crystal & theory & unit cell volume (24 atoms) [Å³] \\
\hline
barylite-1O (BaBe2Si2O7) & DFT-r2SCAN & 267.8 \\